Q: What does DFT (r2SCAN) give for the (1 0 0) face of BaMg$_3$Ge$_2$ (C2/m) (terminated by Mg over Ge, Mg and Ba)?
A: The directionally averaged tensile surface stress is 0.4 N/m.

Q: What does DFT (r2SCAN) give for the (1 1 1) face of ScNiPtCu (Pmmm) (terminated by ScNiPtCu over ScNiPtCu)?
A: The directionally averaged tensile surface stress is 2.7 N/m.

Q: What does DFT (r2SCAN) give for the (100) surface of RhZn13 (C2/m) (ending in Zn over 2 Zn)?
A: The directionally averaged tensile surface stress is 1.7 N/m.

Task: estimate the DFT (r2SCAN) result for the (0 1 0) face of Y$_4$In$_2$O (P2$_1$/m) (terminated by half a layer of Y over Y$_2$In$_2$O).
Answer: directionally averaged tensile surface stress 0.0 N/m